[DFT-r2SCAN] MnNi9In2 [P4/mmm]: magnetisation μ_0M = 0.59 T, spin polarization ratio at the Fermi level = -34 %